With DFT (r2SCAN), we obtain for PtRu2Y3 (space group P4/mmm, tetragonal) (remark: metallic, and in good metals electrons carry most of the heat) an electronic contribution to the thermal conductivity at room temperature (Wiedemann–Franz law) of 100 W/(m·K), a B/G ratio of 2.35, a longitudinal sound velocity of 4.55 km s⁻¹, a transverse elastic wave velocity v_t of 2.37 km s⁻¹, an average sound velocity of 2.65 km s⁻¹, a Debye temperature T_D of 291 K and a κ_ph,min of 0.70 W/(m·K).